First-principles data

| Compound | Space group | System | Theory | Result |
|---|---|---|---|---|
| Tl2CuI2F2 | P-1 | - | r²SCAN+U+rVV10 | mean Bader atomic volume of thallium 28.7 Å^3; mean Bader atomic volume of copper 12.0 Å^3; mean Bader atomic volume of iodine 41.3 Å^3; mean Bader atomic volume of fluorine 13.9 Å^3 |
| Ruddlesden–Popper Gd2O5S2Ti2 | - | - | r2SCAN | O 2p PDOS per atom integrated over occupied states 4.9; mean energy of the filled oxygen 2p states measured from the valence band edge -3.97 eV; S 3p PDOS per atom integrated over occupied states 4.7; mean energy of the filled sulfur 3p states measured from the valence band edge -1.71 eV |
| Ag2BGaSe4(101) | I-4 | top layer Se, then B, from the bulk band edges | r2SCAN | surface EA 4.47 eV |
| Y2SbTe | P4/mmm | - | PET-OMAD-S (machine-learned potential) | E_form -1.34 eV per atom |
| Ca2NaO4Rh | Cmmm | - | r2SCAN | E above hull 28 meV atom⁻¹; atomisation energy per atom 5.01 eV per atom; density 4.58 g/cm3 |
| Co3Si | P63/mmc | As_Si defect, 1 in every 6 substituted | PBEsol+DMFT | largest long-lived d-shell local moment in the paramagnetic state 0.288 Bohr magnetons; maximum equal-time d-shell moment 1.441 Bohr magnetons |
| Pd4VW(101) | P4/mmm | slab thickness = 10.6 Å | N12 | N(E) within ~0.2 eV of EF 1.000 states/eV per atom; electron spin polarization in an energy window around EF -1.33 %; largest local magnetic moment (spin contribution) 0.693 Bohr magnetons |
| Mn3Fe9NiPt2 | Cm | - | MACE-MPA-0 (machine-learned potential) | bulk modulus B0 116 GPa |
| monoclinic double perovskite CaMoO6Sr2(010) | - | - | r2SCAN | surface formation energy 1.07 J m-2 |
| tetragonal Cu2ZnSnS4 (001) covered by tetragonal InGaP2 (001) [zincblende (100)], fit 2 | - | - | r²SCAN+rVV10 | W_sep 2.20 J m-2; shortest distance across the interface 2.23 Å; interface dipole Δ -0.362 eV |
| Cu3Ga2Y | P6/mmm | Al_Ga defect, 1 in every 12 substituted | PBEsol | ΔE_sub -0.06 eV |
| La4PtSn | P21/m | - | r2SCAN | electric field gradient Vzz at Sn -8.41 ×10²¹ V/m² |